Calculated properties

formula, symmetry, system, functional, result
CsRb3Mg2Pb2, Pm, -, HSE, calculated band gap 0.1 eV
MnPt7Ge2, I4/mmm, -, r²SCAN, "sizes of spin moments (with spin-orbit coupling, Mn) 4.17 μB"
Al2SiS, I-42d, mobile electrons, r2SCAN + SOC, Seebeck coefficient at 600 K (doping 1e+18 per cm³) -530 μV/K; Seebeck coefficient at 600 K (doping 1e+19 per cm³) -334 μV/K; Seebeck coefficient at 600 K (doping 1e+20 per cm³) -161 μV/K; Seebeck coefficient at 600 K (doping 1e+21 per cm³) -56 μV/K
Mn2FeSe4, C2/m, -, r²SCAN, mean Bader basin volume (Mn) 11.3 Å³; mean Bader basin volume (Fe) 11.1 Å³; mean Bader basin volume (Se) 26.4 Å³
Sr2Pd4Zn5, Fmmm, "cadmium replacing zinc (site 3 of 3), on 1 of 15 sublattice sites", HSE, substitution energy 0.3 eV
Pt5AgP, P4/mmm, -, PBEsol + SOC, resistivity at 300 K (a) 25 μΩ cm; resistivity at 300 K (c) 33 μΩ cm
Ba6PdPtAu, P-31c, -, r²SCAN, states at the Fermi level per eV per atom of its element (Ba 5d) 0.56; states at the Fermi level per eV per atom of its element (Pd 4d) 0.040; states at the Fermi level per eV per atom of its element (Pt 5d) 0.047; states at the Fermi level per eV per atom of its element (Au 5d) 0.015
Ba3Ni2Zn, Pnma, -, r²SCAN, "electrons per atom (filled shells, Ba 5p) 6.0; band centre from the Fermi level (filled shells, Ba 5p) -14.11 eV; electrons per atom (filled shells, Ni 3d) 9.2; band centre from the Fermi level (filled shells, Ni 3d) -1.26 eV; electrons per atom (filled shells, Zn 3d) 10; band centre from the Fermi level (filled shells, Zn 3d) -7.30 eV"